- Pd₂AuZn₃ [P4/mmm, No. 123]: DFT-r2SCAN heat of formation -0.5 eV per atom
- RhBe [Pm3̄m, No. 221]: DFT-r2SCAN heat of formation -0.6 eV per atom
- Li₂Cd₃Te₄ [P4̄3m, No. 215]: r2SCAN+rVV10 heat of formation -0.7 eV per atom
- LaRhCuAl₂ [P4/nmm, No. 129]: DFT-r2SCAN heat of formation -0.7 eV per atom
- NaInS2 [R-3m]: DFT-r2SCAN heat of formation -1.1 eV per atom
- SrEuNiO₂Br₂ [I4mm, No. 107]: r2SCAN+U heat of formation -2.3 eV per atom
- Mg2CdBN3 [P63/mmc]: DFT (LDA) (remark: doubtful: it includes the strain energy of another functional's geometry) heat of formation -0.7 eV per atom
- pyrite-type GeN₂ [Pa3̄, No. 205]: DFT-r2SCAN heat of formation 0.2 eV per atom
- CdHgZn₄S₂Te₄ [C222, No. 21]: DFT (LDA) (remark: doubtful: it includes the strain energy of another functional's geometry) heat of formation -0.4 eV per atom
- HoAu₃ [Pmmn, No. 59]: BLYP heat of formation -0.8 eV per atom
- Ni₄AuAl₃ [P4/mmm, No. 123]: PET-OMat-S (machine-learned potential) heat of formation -0.5 eV per atom
- AuAlSnSe₄ [I4̄, No. 82]: DFT-r2SCAN heat of formation -0.5 eV per atom
- aluminum telluride (Al₂Te₃) [I4₁md, No. 109]: DFT-HSE06 (remark: doubtful: it includes the strain energy of another functional's geometry) heat of formation -0.6 eV per atom; vs observed: Al2Te3 (phase not stated): formation enthalpy -319 kJ/mol
- SrNi4O8 [R-3m]: DFT-PBEsol heat of formation -1.2 eV per atom
- holmium cobaltite (HoCoO₃) [Pnma, No. 62]: r2SCAN0 heat of formation -2.8 eV per atom
- Hg₂O₂HBr [Cmmm, No. 65]: DFT-r2SCAN heat of formation -0.6 eV per atom
- ZrPdAu [I4mm, No. 107]: DFT-r2SCAN heat of formation -0.8 eV per atom
- La₂ZnCoO₆ [R3̄, No. 148]: r2SCAN+U heat of formation -2.6 eV per atom
- tantalum pentoxide (Ta₂O₅) [C2/m, No. 12]: DFT-HSE06 (remark: doubtful: it includes the strain energy of another functional's geometry) heat of formation -2.9 eV per atom; vs observed: Ta2O5 (β, orthorhombic): formation enthalpy -2047.3 kJ/mol, or -3.0313 eV/atom
- anatase titanium dioxide: r2SCANh heat of formation -3.4 eV per atom; vs observed: formation enthalpy -939.7 kJ/mol, or -3.246 eV/atom (anatase, 298 K)
- W₂SeSTe₂ [P1, No. 1]: HSE06+D3(BJ) heat of formation -0.4 eV per atom
- Ba₃Rh₇B₂ [R3̄m, No. 166]: DFT-r2SCAN heat of formation -0.3 eV per atom
- Na₂LiTaNb₂O₆ [P6̄m2, No. 187]: DFT-r2SCAN heat of formation -2.5 eV per atom
- MoPt₅ [Cmmm, No. 65]: DFT-r2SCAN heat of formation -0.2 eV per atom